First-principles data

Al<sub>3</sub>Ca<sub>2</sub>Si in R-3m, wavelength: 633, thickness: 10 by PBEsol → a* − b* -3
Sc<sub>2</sub>C in P-3m1 by r²SCAN → a* − b* -8
Al<sub>16</sub>Rh<sub>7</sub>Li<sub>6</sub> in Fm-3m by r²SCAN → a* − b* 0.00